- Ba2ScCmO6 (Fm-3m): r2SCAN meta-GGA Bader partial charge averaged over Ba sites 1.59 e, Bader partial charge averaged over Sc sites 2.08 e, mean net atomic charge of curium from Bader analysis 2.32 e, Bader partial charge averaged over O sites -1.26 e
- TlCu2F4 (C2/c): r²SCAN+U Bader partial charge averaged over Tl sites 0.89 e, Bader partial charge averaged over Cu sites 1.06 e, Bader partial charge averaged over F sites -0.76 e
- Rh2ZrAl (P4/mmm): r2SCAN meta-GGA Bader partial charge averaged over Rh sites -1.73 e, Bader partial charge averaged over Zr sites 1.52 e, Bader partial charge averaged over Al sites 1.94 e
- Ga3Al2P3S3 (Pmm2): r2SCAN meta-GGA Bader partial charge averaged over Ga sites 0.98 e, Bader partial charge averaged over Al sites 2.30 e, Bader partial charge averaged over P sites -1.11 e, Bader partial charge averaged over S sites -1.40 e
- Fe2Co5SiB2 (P4/mbm): r2SCAN meta-GGA Bader partial charge averaged over Fe sites 0.69 e, Bader partial charge averaged over Co sites -0.18 e, Bader partial charge averaged over Si sites 0.36 e, Bader partial charge averaged over B sites -0.41 e
- Mg5In4Bi (P4/mmm): r2SCAN meta-GGA Bader partial charge averaged over Mg sites 1.42 e, Bader partial charge averaged over In sites -1.40 e, Bader partial charge averaged over Bi sites -1.48 e
- Mg3VAu12 (P4/mmm): r2SCAN meta-GGA Bader partial charge averaged over Mg sites 1.65 e, Bader partial charge averaged over V sites 1.21 e, Bader partial charge averaged over Au sites -0.51 e
- K2Tl2CrCl6 (C2/m): r²SCAN+U+rVV10 Bader partial charge averaged over K sites 0.85 e, Bader partial charge averaged over Tl sites 0.73 e, Bader partial charge averaged over Cr sites 1.38 e, Bader partial charge averaged over Cl sites -0.76 e
- cubic perovskite silver niobium oxide: r2SCAN meta-GGA Bader partial charge averaged over Ag sites 0.74 e, Bader partial charge averaged over Nb sites 2.92 e, Bader partial charge averaged over O sites -1.22 e
- ScHf3V8 (Cm): r2SCAN meta-GGA Bader partial charge averaged over Sc sites 1.43 e, Bader partial charge averaged over Hf sites 0.93 e, Bader partial charge averaged over V sites -0.53 e
- NaLaS2 (R-3m): r²SCAN+rVV10 Bader partial charge averaged over Na sites 0.87 e, Bader partial charge averaged over La sites 1.91 e, Bader partial charge averaged over S sites -1.39 e
- PdSbTe (P2_1/c): r²SCAN+rVV10 Bader partial charge averaged over Pd sites -0.35 e, Bader partial charge averaged over Sb sites 0.44 e, Bader partial charge averaged over Te sites -0.10 e
- Fe2NbGa (P4/mmm): r2SCAN meta-GGA Bader partial charge averaged over Fe sites -0.27 e, Bader partial charge averaged over Nb sites 0.80 e, Bader partial charge averaged over Ga sites -0.26 e
- Ti5SnSb2 (I4/mcm): r2SCAN meta-GGA Bader partial charge averaged over Ti sites 0.95 e, Bader partial charge averaged over Sn sites -1.34 e, Bader partial charge averaged over Sb sites -1.71 e
- Ba2PaIrO6 (Fm-3m): r2SCAN meta-GGA Bader partial charge averaged over Ba sites 1.59 e, Bader partial charge averaged over Pa sites 2.79 e, Bader partial charge averaged over Ir sites 1.50 e, Bader partial charge averaged over O sites -1.24 e
- La2Pd3AuGe4 (P-4m2): r2SCAN meta-GGA Bader partial charge averaged over La sites 1.61 e, Bader partial charge averaged over Pd sites -0.75 e, Bader partial charge averaged over Au sites -0.80 e, Bader partial charge averaged over Ge sites -0.05 e